First-principles data

crystal  symmetry  case  theory  remark  result
inverse spinel Zn2SnO4  Imma  -  r2SCAN meta-GGA  -  net magnetic moment 0.00 μB per atom
CaCo2RhSi2  Imma  -  r2SCAN meta-GGA  -  states at the Fermi level per eV per atom of its element (Ca 3d) 0.16; states at the Fermi level per eV per atom of its element (Co 3d) 0.76; states at the Fermi level per eV per atom of its element (Rh 4d) 0.45; states at the Fermi level per eV per atom of its element (Si 3p) 0.21
K2Ca2BiP  P4mm  -  r2SCAN+rVV10  -  formation energy -0.89 eV per atom
GeSi7  Cm  ε_biax = -1.6% in the (001) plane  DFT (PBEsol)  -  volume 20.0 Å³ per atom
C16H11ClO  P1  -  HSE06+BSE  -  binding energy of the lowest direct exciton 1.865 eV; energy of the lowest bright exciton 2.281 eV
Sr2InSbSe5  Cmc21  -  r2SCAN+rVV10  -  spontaneous polarisation 26.9 μC/cm²; switching barrier upper bound 111 meV/atom; polar well depth upper bound 111 meV/atom; ideal switching field upper bound 58.2 MV/cm; non-polar reference's energy above the crystal 111 meV/atom
LaCo5Ge3  Cmcm  -  r2SCAN meta-GGA  -  formation energy -0.28 eV per atom
BaIn3Ge2  C2/m  -  r2SCAN meta-GGA  -  plasma frequency 2.78 eV; rms Fermi velocity 5.39 ×10⁵ m/s; resistivity times mean free path 36.0 ×10⁻¹⁶ Ω m²; lowest plasma frequency 2.42 eV; highest plasma frequency 3.25 eV; resistivity times mean free path along best axis 26.5 ×10⁻¹⁶ Ω m²
MgZn2F6  P42/mnm  hole carriers  r2SCAN+SOC  -  highest power factor over relaxation time (300 K) 28 ×10¹⁰ W/(m K² s); highest power factor over relaxation time (600 K) 39 ×10¹⁰ W/(m K² s); highest power factor over relaxation time (900 K) 41 ×10¹⁰ W/(m K² s)
Mo4IrRhCo2  P4/mmm  -  PET-OMat-S (machine-learned potential)  -  elastic constant C44 154.5 GPa; Poisson's ratio (Hill average) 0.305; longitudinal speed of sound in a polycrystal 5.861 km/s; transverse speed of sound in a polycrystal 3.105 km/s; elastic Debye temperature 429.4 K
SiGe  P3m1  under 3 GPa  Tersoff (force field)  -  volume 20.6 Å³ per atom
α-B2O3  -  (01-11) face, BO2-terminated, with O beneath  r2SCAN meta-GGA  -  outer atoms move out from slab middle (B) -0.43 Å
Zn4S3Se  P-4m2  under 16 GPa  r2SCAN meta-GGA  -  lowest optical phonon at the zone centre (negative if imaginary) 50.35 cm⁻¹; mean electronic relative permittivity 5.744; long-wavelength refractive index (mean over directions) 2.397; birefringence (extraordinary less ordinary index) -0.003
Zn7Pt(O2)8  R-3  -  HSE06 hybrid DFT  -  calculated band gap 2.89 eV
GaAlSb2  I-42d  hole carriers  HSE06+SOC  -  highest power factor over relaxation time (300 K) 4.8 ×10¹⁰ W/(m K² s); highest power factor over relaxation time (600 K) 16 ×10¹⁰ W/(m K² s); highest power factor over relaxation time (900 K) 34 ×10¹⁰ W/(m K² s)
NiGe (101) [Pnma] covered by Ac (111) [Fm-3m]  -  -  r2SCAN+rVV10  -  work of separation 2.82 J/m²; shortest distance across 2.99 Å; contact potential -1.89 eV
V2MoO8  Cmm2  +2% uniaxial strain along [100]  DFT (PBEsol)  -  lowest optical phonon at the zone centre (negative if imaginary) -213.9 cm⁻¹
Rb2WO2F4  P21/m  -  Boltzmann equation in r2SCAN  -  ratio of the best direction's lattice thermal conductivity to the worst's at 300 K by the Boltzmann equation in r2SCAN 1.17; lattice thermal conductivity in its worst direction at 300 K by the Boltzmann equation in r2SCAN 0.63 W/(m K); mean lattice thermal conductivity in r2SCAN at 300 K 0.67 W/(m K)
melt-quenched amorphous germanium-tellurium (38 at.% Ge and 62 at.% Te)  -  -  HSE06 hybrid DFT  a learned potential made the glass  calculated gap without tail states 1.163 eV
PtTe  R-3m  -  r2SCAN+rVV10  -  states at the Fermi level 0.44 per eV per atom
InI2Br  P1  -  r2SCAN meta-GGA  -  r2SCAN gap without the coupling 2.10 eV
C12H8N2O4S3  P21212  -  r2SCAN+rVV10  -  distance to the next valence band 0.00 eV
BiInGa2S6  C2/c  -  r2SCAN meta-GGA  -  electron mass (along a) 0.53 m_e; electron mass (normal to the ab plane) 1.1 m_e; electron mass (along b) 1.1 m_e
CaPdTe  F-43m  -  LAK  -  hole mass (harmonic mean over directions) 0.144 m_e